Calculations on MnFeZrGe2 in I-4m2 (at 3 GPa) with DFT (PBEsol) yield a volume of 14.6 Å³/atom.

Calculations on monoclinic Sr2Rb2TeO6 in C2/m with r2SCAN meta-GGA yield a quadrupole coupling size (Sr) of 81.2 MHz, a highest NQR line (Sr) of 13.4 MHz, a field gradient Vzz (Te) of 1.51 ×10²¹ V/m² and a field gradient's asymmetry (Te) of 0.31.